Simulation summary

Mg2VO4 [I41/amd] / r²SCAN+U / cell volume V: 288.7 Å³ / number of formula units Z: 4 / volume per atom: 10.31 Å³
TiHgNa2O4 [Amm2] / r²SCAN+rVV10 / cell volume V: 231.5 Å³ / number of atoms in the cell: 16
RbAgS [P63/mmc] / hybrid DFT (HSE06) / cell volume V: 165.3 Å³ / number of formula units Z: 2
Ga2Au2CaSr [P-3m1] / OFR2 / cell volume V: 135.3 Å³ / number of atoms in the cell: 6
SnIn2I2Cl2 [Immm] / r²SCAN+rVV10 / cell volume V: 473.2 Å³ / number of formula units Z: 2
C30H10O2N10S12 [P-1] / HSE06+D3 / cell volume V: 823.0 Å³ / number of atoms in the cell: 64 / volume per atom: 12.86 Å³
LuNaTe2 [R-3m] / OFR2 / cell volume V (hexagonal axes): 353.0 Å³ / number of atoms in the cell: 12
Zn3Mn [Pm-3m] / DFT (LDA) (remark: not the ground state) / cell volume V (Z = 1): 50.45 Å³
CoPd [P-6m2] / DFT-PBE / cell volume V (2 atoms): 26.76 Å³
C5H8BrIN2OSe [P-1] / SevenNet-l3i5+D3(BJ) (machine-learned potential) / cell volume V (Z = 2): 499.6 Å³
Pb6Sn2Te5S3 [Cm] / PET-MAD-S 1.6 (machine-learned potential) / cell volume V (32 atoms): 1040 Å³ / volume per atom: 32.49 Å³
Cu2PtNi5Co4 [I4/mmm] / DFT (r2SCAN) / cell volume V: 268.3 Å³ / number of atoms in the cell: 24